DFT results

| Compound | Space group | Method | Remark | Highest optical phonon frequency at Γ [1/cm] |
|---|---|---|---|---|
| Pt3IrGe4 | C2/m | MACE-MPA-0 (machine-learned potential) | without LO-TO splitting | 235 |